Computed values

OFR2 gives Mn2CoNi (space group Cmmm) (remark: another spin order may be lower) a net magnetic moment of 3.04 μB/formula unit.
DFT-LDA gives Pd<sub>9</sub>Cr<sub>2</sub>Ti (space group #123) (remark: another spin order may be lower) a magnetic moment of 5.76 μB/formula unit.
r²SCAN predicts that Fe<sub>4</sub>AgLiO<sub>8</sub> (space group #160) has a magnetic moment of 11.99 μB/formula unit.
vdW-DF-cx predicts that arsenic trisulfide (space group #8) has a net magnetic moment of 0.00 μB per formula unit.
r²SCAN predicts that Ir<sub>4</sub>Mn (space group #87) has a total spin moment of 0.00 μB/formula unit.
r²SCAN gives ZnTi<sub>2</sub>N MAX phase a total spin moment of 0.00 μB per formula unit.
r²SCAN predicts that Pd<sub>2</sub>BiLiO<sub>4</sub> (space group #129) has a net magnetic moment of 0.00 μB per formula unit.
HSE predicts that Sn<sub>6</sub>Zn<sub>7</sub>K<sub>4</sub>Sb<sub>10</sub> (space group #160) has a magnetic moment per formula unit of 0.00 μB.
r²SCAN predicts that Be<sub>2</sub>Tc (space group #194) has a net magnetic moment per formula unit of 0.00 μB.
r²SCAN gives NiPdPtFe (space group #10) (remark: another spin order may be lower) a magnetic moment of 4.62 μB/formula unit.
r²SCAN+rVV10 gives AlNiKF<sub>6</sub> (space group #12) a magnetic moment per formula unit of 0.00 μB.
DFT-LDA gives CoMnGe (space group #194) a total spin moment of 3.06 μB/formula unit.
r²SCAN+rVV10 predicts that TiCs<sub>3</sub>S<sub>4</sub> (space group #25) has a magnetic moment per formula unit of 0.00 μB.
r²SCAN gives columbite magnesium niobate a net moment of 0.00 μB/formula unit.
HSE predicts that AgLi<sub>2</sub>F<sub>6</sub> (space group #12) has a net magnetic moment of 0.00 μB/formula unit.
TM predicts that NiPtFe (space group #38) has a magnetic moment of 3.94 μB per formula unit.
r²SCAN+rVV10 predicts that LaBO3 (space group C2/c) has a net magnetic moment of 0.00 μB per formula unit.
r²SCAN+rVV10 predicts that Nb<sub>2</sub>TaMnS<sub>6</sub> (space group #182) has a magnetic moment of 4.28 μB/formula unit.
optB86b-vdW predicts that BeMgCs<sub>2</sub>As<sub>2</sub> (space group #72) has a magnetic moment per formula unit of 0.00 μB.
r²SCAN gives AlGaRe<sub>2</sub>Ge<sub>2</sub> (space group #129) a total spin moment of 0.00 μB/formula unit.
r²SCAN+rVV10 predicts that CaSrTeSe (space group #129) has a total magnetic moment of 0.00 μB/formula unit.
r²SCAN+U+rVV10 predicts that GaCrO3 (space group P21/m) has a net moment of 0.00 μB per formula unit.
r²SCAN gives Ir<sub>5</sub>Eu<sub>2</sub>P<sub>2</sub> (space group #166) a magnetic moment of 13.35 μB/formula unit.
r²SCAN predicts that Mn2Te3O8 (space group C2/c) has a magnetic moment of 0.00 μB/formula unit.